First-principles data

NbBGe2 (R3m)
functional: DFT-PBEsol
conventional cell volume (hexagonal axes, 12 atoms): 180.5 Å³

Na2PuSnS4 (P2/m)
functional: DFT-r2SCAN
cell volume: 185.2 Å³
number of atoms in the cell: 8
volume per atom: 23.15 Å³

Ba3CaSr4Cd8 (R3m)
functional: DFT-HSE06
volume of the conventional unit cell (hexagonal axes): 1991 Å³
number of formula units Z: 3

MnIn (P4/mmm)
functional: DFT-r2SCAN
cell volume V (Z = 1): 36.54 Å³

MgZn3S3Se (R3m)
functional: DFT (LDA)
unit cell volume (hexagonal axes): 488.4 Å³
number of atoms in the cell: 24

chalcopyrite LiInSe2
functional: DFT-r2SCAN
conventional cell volume (16 atoms): 420.8 Å³

TlYI4 (P-1)
functional: DFT-r2SCAN
unit cell volume: 539.6 Å³
number of formula units Z: 2
volume per atom: 44.97 Å³

AgCd2AlS4 (Aem2)
functional: DFT-r2SCAN
unit cell volume: 745.1 Å³
number of formula units Z: 4

ZnMg3 (P-6m2)
functional: SCAN
volume of the unit cell: 80.52 Å³
number of formula units Z: 1

LiHS (Ama2)
functional: PET-OMAD-S (machine-learned potential)
conventional cell volume: 181.3 Å³
number of formula units Z: 4

AgMgRhCl6 (P-31c)
functional: DFT-r2SCAN
unit cell volume (Z = 2): 398.3 Å³

SrLaO4 (Cm)
functional: PET-OMat-S (machine-learned potential)
conventional cell volume (12 atoms): 201.3 Å³